r2SCAN+rVV10 predicts that KGaI$_2$ (space group Cm, #8) has a unit-cell volume of 312.7 Å³, a number of atoms in the cell of 8 and a volume per atom of 39.09 Å³.
HSE06 predicts that fergusonite YNbO4 (space group C2/c) has a unit-cell volume of 293.5 Å³ and a number of formula units Z of 4.
PBEsol predicts that S1 Se1 Te2 Zn4 (space group #115) has a unit-cell volume of 194.0 Å³ and a number of formula units Z of 1.
r2SCAN gives Ag1 Al1 Be2 O4 (space group #164) a unit-cell volume (Z = 1) of 69.28 Å³.
PBEsol predicts that Ge3C (space group P-4m2) has a unit-cell volume (4 atoms) of 67.31 Å³.
r2SCAN predicts that ScMg$_2$Au (space group F$\bar{4}$3m, #216) has a unit-cell volume (16 atoms) of 306.4 Å³.
HSEsol gives Hf$_2$AlSi$_2$ (space group Immm, #71) a unit-cell volume (Z = 2) of 163.6 Å³ and a volume per atom of 16.36 Å³.
EAM (force field) predicts that Ti$_3$Ag (space group Pm$\bar{3}$n, #223) has a unit-cell volume of 146.8 Å³ and a number of atoms in the cell of 8.
PBEsol predicts that Rb$_5$Cl$_4$I (space group C2/m, #12) has a unit-cell volume of 746.0 Å³ and a number of formula units Z of 2.
r2SCAN predicts that MgRe$_2$N$_4$ (space group Pnnm, #58) has a unit-cell volume of 149.4 Å³, a number of formula units Z of 2 and a volume per atom of 10.67 Å³.
PBEsol gives W2MoSi6 (space group C222) a unit-cell volume of 239.0 Å³ and a number of atoms in the cell of 18.
MACE-MPA-0 (machine-learned potential) gives Ag$_2$CdSiS$_3$Se (space group Cm, #8) a unit-cell volume (16 atoms) of 382.1 Å³.
PBEsol gives InGa$_2$Al$_3$Sb$_6$ (space group Pmm2, #25) a unit-cell volume of 357.6 Å³ and a number of formula units Z of 1.
MACE-MPA-0 (machine-learned potential) predicts that CoNi3Si4 (space group R3) has a unit-cell volume (hexagonal axes, 24 atoms) of 265.2 Å³ and a volume per atom of 11.05 Å³.
MACE-MPA-0 (machine-learned potential) gives FeBi$_2$PbO$_6$ (space group R3, #146) a unit-cell volume (hexagonal axes, Z = 6) of 898.2 Å³.
PET-OMAD-S (machine-learned potential) gives Cd$_2$HgSeTe$_2$ (space group Imm2, #44) a unit-cell volume of 387.8 Å³, a number of atoms in the cell of 12 and a volume per atom of 32.31 Å³.
r2SCAN predicts that Cs$_3$AgBr$_4$ (space group Pm$\bar{3}$m, #221) has a unit-cell volume of 347.3 Å³ and a number of atoms in the cell of 8.
r2SCAN+U predicts that TlSr$_2$MnO$_5$ (space group P4/mmm, #123) has a unit-cell volume (Z = 1) of 123.8 Å³ and a volume per atom of 13.75 Å³.
r2SCAN predicts that Ca$_2$Ag$_2$Si (space group C2/c, #15) has a unit-cell volume of 447.4 Å³ and a number of formula units Z of 4.
SevenNet-l3i5 (machine-learned potential) predicts that Ru$_4$Co$_3$ (space group R$\bar{3}$m, #166) has a unit-cell volume (hexagonal axes, Z = 3) of 266.9 Å³.
r2SCAN gives BaCaCdAs$_2$ (space group Cmc2$_1$, #36) a unit-cell volume (Z = 4) of 569.4 Å³.
optB88-vdW predicts that Ge$_7$C (space group P3m1, #156) has a unit-cell volume (Z = 1) of 172.7 Å³.
r2SCAN+rVV10 gives CsCu$_4$Sn$_2$ (space group R$\bar{3}$m, #166) a unit-cell volume (hexagonal axes) of 462.0 Å³, a number of formula units Z of 3 and a volume per atom of 22.00 Å³.
r2SCAN predicts that Pd$_3$Bi (space group Pmmn, #59) has a unit-cell volume (Z = 2) of 138.2 Å³.
MS1 predicts that KCs$_2$F$_3$ (space group I4/mmm, #139) has a unit-cell volume (Z = 2) of 396.2 Å³.
LDA gives rocksalt GaN (space group Fm$\bar{3}$m, #225) a unit-cell volume (Z = 4) of 74.57 Å³.
PBE+U predicts that Mg$_2$FeNi$_3$O$_8$ (space group R$\bar{3}$m, #166) has a unit-cell volume (hexagonal axes, 42 atoms) of 445.2 Å³ and a volume per atom of 10.60 Å³.
r2SCAN gives Ca$_2$FeWO$_6$ (space group Fm$\bar{3}$m, #225) a unit-cell volume (Z = 4) of 476.0 Å³.
r2SCAN gives HgZnS$_2$ (space group R3m, #160) a unit-cell volume (hexagonal axes) of 271.8 Å³ and a number of atoms in the cell of 12.
LDA predicts that TiReS$_4$ (space group P$\bar{6}$m2, #187) has a unit-cell volume (Z = 1) of 101.4 Å³ and a volume per atom of 16.90 Å³.
N12 gives LaPtPb$_3$ (space group I4mm, #107) a unit-cell volume of 283.0 Å³ and a number of formula units Z of 2.
r2SCAN predicts that MgPb$_5$ (space group P$\bar{6}$m2, #187) has a unit-cell volume of 179.0 Å³ and a number of atoms in the cell of 6.